Computed values

| Compound | Space group | Functional | Result |
|---|---|---|---|
| Fr2TaCl6 | Fm-3m | r²SCAN | unit cell volume (Z = 4) 1175 Å³ |
| neodymium chromite | #62 | PBE | cell volume 234.0 Å³; number of formula units Z 4 |
| GeSi9 | #8 | GFN1-xTB (tight binding) | unit-cell volume 444.2 Å³; number of atoms in the cell 20 |
| Mg4Ir7Si6 (magnesium iridium silicide) | #229 | r²SCAN | unit cell volume 503.5 Å³; number of formula units Z 2 |
| ScZr2HgN (scandium zirconium mercury nitride) | #123 | r2SCAN+D3(BJ)+SOC | cell volume 87.26 Å³; number of atoms in the cell 5 |
| ilmenite silver antimonate | #148 | PBE | unit-cell volume (hexagonal axes) 434.2 Å³; number of atoms in the cell 30 |
| Li4Cl3Br | #65 | PET-OMAD-S (machine-learned potential) | volume of the unit cell (16 atoms) 274.9 Å³ |
| Ca3MgC8 | Immm | r²SCAN | unit cell volume 387.4 Å³; number of formula units Z 2 |